| Compound | Symmetry | Method | Unit cell volume [Å³] | Number of formula units Z | Volume per atom [Å³] |
|---|---|---|---|---|---|
| Sc2GaAlN4 | Imm2 | PBEsol | 325.9 | 4 | 10.18 |